Calculated properties

orthorhombic Sr$_{2}$Mg$_{2}$HfScAu$_{4}$ (space group C222)
functional: PBEsol
wavenumber of the lowest-lying optical phonon at the Brillouin zone centre (negative if imaginary): 54.46 cm-1

Al2GaInP4 (space group #8), -4.5% biaxial strain in the (001) plane
functional: PBEsol
wavenumber of the lowest-lying optical phonon at the Brillouin zone centre (negative if imaginary): 50.55 cm-1

hexagonal TlGaSSe (space group P6$_{3}$mc), (0001) biaxial strain, ε = +3.6%
functional: r2SCAN+D3(BJ)
wavenumber of the lowest-lying optical phonon at the Brillouin zone centre (negative if imaginary): 18.31 cm-1

CaCd2ZnSe4 (space group R3m), at 1 GPa
functional: r2SCAN
wavenumber of the lowest-lying optical phonon at the Brillouin zone centre (negative if imaginary): 12.98 cm-1

cubic barium aluminum tantalate (space group Fm$\bar{3}$m), at 2 GPa
functional: r2SCAN+D3(BJ)-ATM
wavenumber of the lowest-lying optical phonon at the Brillouin zone centre (negative if imaginary): 144.7 cm-1
mean electronic dielectric constant ε$_{∞}$: 4.323
n$_{avg}$ (long-wavelength limit, mean over directions): 2.079
signed birefringence (n$_{ε}$ − n$_{ω}$): 0.000

tetragonal MgZr$_{2}$Al (space group P4/mmm)
functional: SevenNet-l3i5 (machine-learned potential)
wavenumber of the lowest-lying optical phonon at the Brillouin zone centre (negative if imaginary): 126.4 cm-1

rhombohedral KRbCdSnCl$_{6}$ (space group R3)
functional: PBEsol
wavenumber of the lowest-lying optical phonon at the Brillouin zone centre (negative if imaginary): 16.83 cm-1
mean electronic dielectric constant ε$_{∞}$: 3.787
n$_{avg}$ (long-wavelength limit, mean over directions): 1.946
signed birefringence (n$_{ε}$ − n$_{ω}$): -0.049

tetragonal AgAu$_{5}$Cd$_{2}$ (space group I4/mmm), same cell size and shape as AgAu$_{5}$In$_{2}$
functional: PBEsol
wavenumber of the lowest-lying optical phonon at the Brillouin zone centre (negative if imaginary): 33.91 cm-1

tetragonal V$_{2}$NiSi (space group P4/mmm)
functional: PBEsol
wavenumber of the lowest-lying optical phonon at the Brillouin zone centre (negative if imaginary): 171.5 cm-1

hexagonal BaMgCd (space group P$\bar{6}$m2)
functional: PET-OMAD-S (machine-learned potential)
wavenumber of the lowest-lying optical phonon at the Brillouin zone centre (negative if imaginary): 72.99 cm-1

trigonal PbGeSi$_{4}$ (space group P3m1)
functional: r2SCAN
wavenumber of the lowest-lying optical phonon at the Brillouin zone centre (negative if imaginary): 50.02 cm-1
direction-averaged lattice contribution to the thermal conductivity at 300 K: 33.13 W/(m K)
κ$_{L}$ perpendicular to c at 300 K: 41.08 W/(m K)
κ$_{L}$ along the c axis at 300 K: 17.23 W/(m K)
κ$_{l}$,avg (300 K, no isotope scattering): 36.05 W/(m K)

tetragonal SrFeCoSi$_{2}$ (space group I$\bar{4}$m2)
functional: HSE06
wavenumber of the lowest-lying optical phonon at the Brillouin zone centre (negative if imaginary): 146.0 cm-1

Y3IrCu2Al3 (space group P-62m)
functional: PBEsol
wavenumber of the lowest-lying optical phonon at the Brillouin zone centre (negative if imaginary): 87.54 cm-1
basal-plane ρ$_{e}$-ph at 300 K: 127.6 μΩ cm
c-axis electron-phonon resistivity at 300 K: 56.19 μΩ cm
electron-phonon mass enhancement parameter λ: 0.913
electron MFP at 300 K: 2.359 nm

Au2Al2SSe3 (space group C2)
functional: r2SCAN
wavenumber of the lowest-lying optical phonon at the Brillouin zone centre (negative if imaginary): 41.68 cm-1
mean electronic dielectric constant ε$_{∞}$: 6.713
n$_{avg}$ (long-wavelength limit, mean over directions): 2.591

trigonal Cd$_{3}$Zn$_{3}$S$_{5}$Se (space group P3m1), same cell size and shape as Mg$_{3}$Zn$_{3}$S$_{5}$Se
functional: PBEsol
wavenumber of the lowest-lying optical phonon at the Brillouin zone centre (negative if imaginary): 24.05 cm-1

K2SnSe3 (space group P-1)
functional: r2SCAN
wavenumber of the lowest-lying optical phonon at the Brillouin zone centre (negative if imaginary): 37.07 cm-1
mean electronic dielectric constant ε$_{∞}$: 4.150
n$_{avg}$ (long-wavelength limit, mean over directions): 2.037

tetragonal NaAg$_{4}$Cl$_{5}$ (space group I4/mmm), uniaxial strain ∥ [001]: +1.5%
functional: PET-MAD-S 1.6+D3(BJ) (machine-learned potential)
wavenumber of the lowest-lying optical phonon at the Brillouin zone centre (negative if imaginary): 14.31 cm-1

tetragonal ZrNi$_{2}$P$_{2}$ (space group I4/mmm), (100) biaxial strain, ε = +0.5%
functional: r2SCAN
wavenumber of the lowest-lying optical phonon at the Brillouin zone centre (negative if imaginary): 146.8 cm-1

hexagonal PtNi$_{5}$ (space group P$\bar{6}$m2)
functional: r2SCAN
remark: doubtful: the result may have an error that comes from the set-up or the analysis
wavenumber of the lowest-lying optical phonon at the Brillouin zone centre (negative if imaginary): -262.8 cm-1

ScAgO2 (space group P63/mmc)
functional: r2SCAN
wavenumber of the lowest-lying optical phonon at the Brillouin zone centre (negative if imaginary): 27.96 cm-1
direction-averaged lattice contribution to the thermal conductivity at 300 K: 25.61 W/(m K)
κ$_{L}$ perpendicular to c at 300 K: 21.36 W/(m K)
κ$_{L}$ along the c axis at 300 K: 34.09 W/(m K)
κ$_{l}$,avg (300 K, no isotope scattering): 25.73 W/(m K)

tetragonal Zr$_{2}$CuZn (space group P4/mmm), same cell size and shape as Zr$_{2}$AuZn
functional: r2SCAN
wavenumber of the lowest-lying optical phonon at the Brillouin zone centre (negative if imaginary): 88.54 cm-1

AlB3N4 (space group P-4m2)
functional: GFN1-xTB (tight binding)
wavenumber of the lowest-lying optical phonon at the Brillouin zone centre (negative if imaginary): 239.4 cm-1

TiNbP2 (space group P-3m1), on the lattice of TiWP2
functional: HISS
wavenumber of the lowest-lying optical phonon at the Brillouin zone centre (negative if imaginary): 240.6 cm-1

tetragonal NaAg$_{4}$Br$_{5}$ (space group I4/mmm)
functional: PET-OMat-S (machine-learned potential)
wavenumber of the lowest-lying optical phonon at the Brillouin zone centre (negative if imaginary): 21.87 cm-1

rhombohedral ordered AlP$_{0.6}$As$_{0.4}$ (space group R3m), (0001) biaxial strain, ε = +2.4%
functional: PBEsol
wavenumber of the lowest-lying optical phonon at the Brillouin zone centre (negative if imaginary): 55.92 cm-1
direction-averaged lattice contribution to the thermal conductivity at 300 K: 39.43 W/(m K)
κ$_{L}$ perpendicular to c at 300 K: 46.89 W/(m K)
κ$_{l}$,avg (300 K, no isotope scattering): 39.43 W/(m K)

orthorhombic AlBNP (space group Pmc2$_{1}$), (100) biaxial strain, ε = -1.5%
functional: PBEsol
wavenumber of the lowest-lying optical phonon at the Brillouin zone centre (negative if imaginary): 155.3 cm-1
direction-averaged lattice contribution to the thermal conductivity at 300 K: 60.84 W/(m K)
κ$_{l}$,avg (300 K, no isotope scattering): 61.43 W/(m K)

Cu2TeF6 (space group P-31m)
functional: PBEsol
wavenumber of the lowest-lying optical phonon at the Brillouin zone centre (negative if imaginary): -126.7 cm-1

monoclinic ordered In$_{0.75}$Al$_{0.25}$As (space group Pm)
functional: PBEsol
wavenumber of the lowest-lying optical phonon at the Brillouin zone centre (negative if imaginary): 39.48 cm-1

trigonal Ti$_{6}$O (space group P$\bar{3}$1m), ε = +2% along [11$\bar{2}$0], all other strain components zero
functional: GFN1-xTB (tight binding)
wavenumber of the lowest-lying optical phonon at the Brillouin zone centre (negative if imaginary): 156.5 cm-1

trigonal HgZn$_{3}$Se$_{2}$Te$_{2}$ (space group P3m1), uniaxial strain ∥ [11$\bar{2}$0]: +1.5%
functional: PBEsol
wavenumber of the lowest-lying optical phonon at the Brillouin zone centre (negative if imaginary): 20.83 cm-1

Cd4SSeTe2 (space group R-3m), at 1.5 GPa
functional: PET-MAD-S 1.6 (machine-learned potential)
wavenumber of the lowest-lying optical phonon at the Brillouin zone centre (negative if imaginary): 41.77 cm-1

HfNb2Si2C5 (space group R3m)
functional: r2SCAN
wavenumber of the lowest-lying optical phonon at the Brillouin zone centre (negative if imaginary): 42.70 cm-1